Task: estimate the DFT (r2SCAN) result for Sn₂CaSrO₆ in Pmn2₁, no. 31.
Answer: absolute value of eQV_zz/h at the calcium nucleus 2.18 MHz, highest Ca NQR frequency 0.466 MHz, EFG tensor eigenvalue Vzz for Sn 1.26 ×10²¹ V/m² and EFG asymmetry parameter η at the Sn site 0.84